DFT results

AuNi5 [No. 123] by PET-OMat-S (machine-learned potential) -> cell volume (Z = 1) 72.17 Å³
HoH3O3 [No. 176] by DFT (r2SCAN) -> unit-cell volume (Z = 2) 119.2 Å³
ScYCS [No. 160] by DFT (r2SCAN) -> unit cell volume (hexagonal axes, 12 atoms) 205.5 Å³
TiBaO3 [No. 156] by DFT (PBEsol) -> volume of the unit cell (Z = 1) 67.44 Å³, volume per atom 13.49 Å³
Ti7Cl16 [P21/c] by r²SCAN+U -> unit-cell volume (Z = 2) 1117 Å³
InSbS3 [P3m1] by DFT (LDA) -> volume of the conventional unit cell 112.5 Å³, number of formula units Z 1
Sc3AsS2 [No. 164] by rev-vdW-DF2 -> conventional cell volume 110.3 Å³, number of atoms in the cell 6
Ra2SeF2 [I4/mmm] by DFT (PBEsol) -> cell volume V 256.1 Å³, number of atoms in the cell 10